First-principles data

Crystal  Symmetry  experimental value  Functional  Remark  Result
TlAgPuCl6  P-31c  -  r2SCAN+U  -  hull distance 20 meV per atom; ρ_calc 4.41 g cm⁻³
Zn3LaAs3  #176  -  r2SCAN+rVV10  -  hull distance 64 meV per atom; cohesive energy Ec 3.29 eV per atom; ρ_calc 5.43 g cm⁻³
Ir2Cs3O6  #148  -  DFT-r2SCAN  -  hull distance 0.0 meV per atom; cohesive energy Ec 4.29 eV per atom; ρ_calc 6.69 g cm⁻³; formation energy with SOC -1.267 eV per atom
AcLaO2Te  #107  -  DFT-r2SCAN  -  hull distance 6 meV per atom; cohesive energy Ec 6.37 eV per atom; ρ_calc 7.40 g cm⁻³; formation energy with SOC -3.283 eV per atom
W2Cs3NCl10  #139  -  r2SCAN+U+rVV10  -  hull distance 52 meV per atom; ρ_calc 3.92 g cm⁻³
Ba2Pd(PO4)2  C2/m  -  DFT-r2SCAN  -  hull distance 6 meV per atom; cohesive energy Ec 5.54 eV per atom; ρ_calc 4.46 g cm⁻³
VNa2CsO4  #121  -  DFT-r2SCAN  -  hull distance 31 meV per atom; cohesive energy Ec 4.69 eV per atom; ρ_calc 3.65 g cm⁻³
NaBiW2O8  I-4  -  DFT-r2SCAN  -  hull distance 0.0 meV per atom; cohesive energy Ec 5.66 eV per atom; ρ_calc 7.61 g cm⁻³; formation energy with SOC -2.105 eV per atom
K3AlBr6  Cmc21  -  r2SCAN+rVV10  -  hull distance 76 meV per atom; cohesive energy Ec 3.20 eV per atom; ρ_calc 2.89 g cm⁻³
InYb2  #62  -  DFT-r2SCAN  One compound that might be among its lowest competing phases, Yb28In11 (structure by analogy, space group Imm2, with 39 atoms in its primitive cell), went uncalculated, so the energy above the hull may be too low  hull distance 0.0 meV per atom
LiH2Cl  #38  -  r2SCAN+rVV10  -  hull distance 74 meV per atom; cohesive energy Ec 2.89 eV per atom; ρ_calc 1.10 g cm⁻³
C8H13I2NO  P21  -  r2SCAN+rVV10  -  hull distance 169 meV per atom; cohesive energy Ec 4.28 eV per atom; ρ_calc 2.25 g cm⁻³; formation energy with SOC -0.171 eV per atom
RbTl2In3F12  R-3m  -  DFT-r2SCAN  -  hull distance 16 meV per atom; cohesive energy Ec 3.93 eV per atom; ρ_calc 5.30 g cm⁻³; formation energy with SOC -2.644 eV per atom
Fr4I3Cl  #65  -  r2SCAN+rVV10  -  hull distance 70 meV per atom; ρ_calc 4.87 g cm⁻³; formation energy with SOC -1.797 eV per atom
elpasolite AlKCs2F6  -  -  DFT-r2SCAN  -  hull distance 0.0 meV per atom; cohesive energy Ec 4.57 eV per atom; ρ_calc 4.25 g cm⁻³
Al2Bi2CaO7  #155  -  DFT-r2SCAN  -  hull distance 79 meV per atom; cohesive energy Ec 5.22 eV per atom; ρ_calc 5.54 g cm⁻³; formation energy with SOC -2.344 eV per atom
BiSF  #156  -  r2SCAN+rVV10  -  hull distance 73 meV per atom; cohesive energy Ec 3.54 eV per atom; ρ_calc 7.19 g cm⁻³; formation energy with SOC -1.236 eV per atom
InMgBiBr6  #163  -  r2SCAN+rVV10  -  hull distance 68 meV per atom; cohesive energy Ec 2.84 eV per atom; ρ_calc 4.49 g cm⁻³; formation energy with SOC -1.025 eV per atom
ZnCoPdO4  Imma  -  DFT-r2SCAN  -  hull distance 101 meV per atom; cohesive energy Ec 4.18 eV per atom; ρ_calc 6.67 g cm⁻³
Rb2MoF7  Pmn21  -  r2SCAN+U  -  hull distance 0.0 meV per atom; ρ_calc 3.66 g cm⁻³
KRb5F7  #63  -  DFT-r2SCAN  -  hull distance 44 meV per atom; cohesive energy Ec 3.47 eV per atom; ρ_calc 3.47 g cm⁻³
C3H12NNaO8P2  #2  -  r2SCAN+rVV10  -  hull distance 109 meV per atom; cohesive energy Ec 4.32 eV per atom; ρ_calc 1.93 g cm⁻³
Sm2BaS4  #62  density 4.98 g/cm³ (CaFe2O4 type, X-ray density)  r2SCAN+rVV10  4f levels left out  hull distance 0.0 meV per atom; ρ_calc 5.07 g cm⁻³
V6F13  #2  -  r2SCAN+U  -  hull distance 66 meV per atom; ρ_calc 3.43 g cm⁻³